r2SCAN+U gives Cu3GeCl2F6 (C2/m, #12) a plasma frequency of 0.69 eV, a rms Fermi velocity of 1.18 ×10⁵ m/s, a resistivity times mean free path of 138 ×10⁻¹⁶ Ω m², a lowest plasma frequency of 0.36 eV, a highest plasma frequency of 0.99 eV and a resistivity times mean free path along best axis of 80.0 ×10⁻¹⁶ Ω m².
r2SCAN gives Ag5Au2Zn5 (C2/m) a formation energy of -0.1 eV per atom.
r2SCAN gives zirconium silver carbide (Zr3AgC) (Cmcm, #63) a permittivity at 633 nm (ε1) of -3.5 and a permittivity at 633 nm (ε2) of 17.
r2SCAN gives the Ca-Pt-In compound CaPtIn2 (Cmcm, #63) a width of hyperbolic range of 0.00 eV and a mean interband ε2 from 800 to 2500 nm of 23.